Computed values

When glassy silicon aluminum scandium oxynitride (Al/(Si+Al+Sc) = 0.25, Sc/(Si+Al+Sc) = 0.06, N/(N+O) = 0.37) is calculated with hybrid DFT (HSE06) (remark: a learned potential made the glass), the theoretical bandgap with tail states is 4.190 eV. When amorphous Si94Ti6 oxide is calculated with DFT (r2SCAN) (remark: a learned potential made the glass), the theoretical bandgap with tail states is 4.208 eV. When amorphous Si91Ti9 oxynitride with 5% N is calculated with hybrid DFT (HSE06) (remark: a learned potential made the glass), the theoretical bandgap with tail states is 4.478 eV. We ran hybrid DFT (HSE06) on glassy La0.64Si0.36O1.68 (remark: a learned potential made the glass) and found that its theoretical bandgap with tail states is 5.501 eV.